Calculations on MgPd2Si (Fm-3m) with r²SCAN yield a shear modulus G of 37 GPa and a Young modulus of 103 GPa.
With r²SCAN, we obtain for AuEuIn2 (Cmcm) a shear modulus G of 31.3 GPa, a Young modulus of 80.2 GPa, a Poisson's ratio (μ) of 0.28, a crystal density of 9.81 g/cc, a B of 60.3 GPa and a universal anisotropic index of 0.60.
Calculations on AlAuSm (Pnma) with r²SCAN yield a shear modulus G of 44.9 GPa, a Young modulus of 116 GPa, a Poisson's ratio (μ) of 0.30, a crystal density of 9.61 g/cc, a B of 94.9 GPa and a universal anisotropic index of 0.33.
With r²SCAN, we obtain for RbEu3F10 (Fm-3m) a shear modulus G of 40.5 GPa, a Young modulus of 105 GPa, a Poisson's ratio (μ) of 0.30, a crystal density of 5.84 g/cc, a B of 87.3 GPa and a universal anisotropic index of 0.03.
With r²SCAN, we obtain for HfIn2Zn (P4/mmm) a shear modulus G of 53.4 GPa, a Young modulus of 135 GPa, a Poisson's ratio (μ) of 0.27, a crystal density of 9.98 g/cc, a B of 96.1 GPa and a universal anisotropic index of 0.01.
Calculations on As4Pd4VZr2 (Pm) with r²SCAN yield a shear modulus G of 54.6 GPa, a Young modulus of 144 GPa, a Poisson's ratio (μ) of 0.32, a crystal density of 8.26 g/cc, a B of 129 GPa and a universal anisotropic index of 0.18.
Calculations on IrMnSi (Pnma) with r²SCAN yield a shear modulus G of 92 GPa and a Young modulus of 235 GPa.
With r²SCAN, we obtain for CrMn4V5 (P4/mmm) a shear modulus G of 85.6 GPa, a Young modulus of 199 GPa, a Poisson's ratio (μ) of 0.16, a crystal density of 6.75 g/cc, a B of 97.4 GPa and a universal anisotropic index of 0.20.
With r²SCAN, we obtain for CuPSe (Pnma) a shear modulus G of 28.6 GPa, a Young modulus of 76.5 GPa, a Poisson's ratio (μ) of 0.34, a crystal density of 4.97 g/cc, a B of 76.4 GPa and a universal anisotropic index of 1.7.
With r²SCAN, we obtain for Ge5Ru3Y2 (Ibam) a shear modulus G of 76.5 GPa, a Young modulus of 196 GPa, a Poisson's ratio (μ) of 0.28, a crystal density of 8.00 g/cc, a B of 147 GPa and a universal anisotropic index of 0.14.
With r2SCAN+rVV10, we obtain for C21H19P (P1) a shear modulus G of 5.6 GPa, a Young modulus of 14.6 GPa, a Poisson's ratio (μ) of 0.29, a crystal density of 1.32 g/cc, a B of 11.3 GPa and a universal anisotropic index of 2.1.
With r²SCAN, we obtain for Pd9Au2Zn (P4/mmm) a shear modulus G of 43.7 GPa, a Young modulus of 121 GPa, a Poisson's ratio (μ) of 0.38, a crystal density of 12.9 g/cc, a B of 175 GPa and a universal anisotropic index of 1.4.
With r²SCAN, we obtain for Pd4Pt5Ru (P4/mmm) a shear modulus G of 76.9 GPa, a Young modulus of 208 GPa, a Poisson's ratio (μ) of 0.35, a crystal density of 16.7 g/cc and a B of 235 GPa.
Calculations on Se4VZr2 (C2/m) with r²SCAN yield a shear modulus G of 45.7 GPa, a Young modulus of 113 GPa, a Poisson's ratio (μ) of 0.23, a crystal density of 6.00 g/cc, a B of 70.5 GPa and a universal anisotropic index of 0.52.
With r²SCAN, we obtain for MgPt7 (Fm-3m) a shear modulus G of 72 GPa and a Young modulus of 196 GPa.
With r2SCAN+rVV10, we obtain for In5S7Tl (P2_1/m) a shear modulus G of 25 GPa and a Young modulus of 63 GPa.
With r²SCAN, we obtain for B2CuY2 (Cmmm) a shear modulus G of 52.7 GPa, a Young modulus of 134 GPa, a Poisson's ratio (μ) of 0.27, a crystal density of 5.44 g/cc, a B of 97.2 GPa and a universal anisotropic index of 0.92.
Calculations on GePtRh4Zn4 (R-3m) with r²SCAN yield a shear modulus G of 84 GPa and a Young modulus of 221 GPa.
Calculations on Fe3Ni8 (C2/m) with r²SCAN yield a shear modulus G of 96 GPa and a Young modulus of 249 GPa.
Calculations on orthorhombic perovskite rubidium niobate with r²SCAN yield a shear modulus G of 41.3 GPa, a Young modulus of 108 GPa, a Poisson's ratio (μ) of 0.31, a crystal density of 5.45 g/cc, a B of 77.6 GPa and a universal anisotropic index of 23.
With r²SCAN, we obtain for Pt6CuSn (Fm-3m) a shear modulus G of 66.9 GPa, a Young modulus of 183 GPa, a Poisson's ratio (μ) of 0.37, a crystal density of 18.2 g/cc, a B of 232 GPa and a universal anisotropic index of 0.31.
With r²SCAN, we obtain for AgAu2Y2 (P4/mbm) a shear modulus G of 24.8 GPa, a Young modulus of 68.0 GPa, a Poisson's ratio (μ) of 0.37, a crystal density of 9.86 g/cc, a B of 88.0 GPa and a universal anisotropic index of 0.39.
Calculations on Sr3Cu2RhO9 (P-3m1) with r²SCAN yield a shear modulus G of 71.7 GPa, a Young modulus of 186 GPa, a Poisson's ratio (μ) of 0.30, a crystal density of 6.03 g/cc, a B of 152 GPa and a universal anisotropic index of 0.11.
Calculations on DyF6K3 (P2_1/c) with r²SCAN yield a shear modulus G of 14 GPa and a Young modulus of 37 GPa.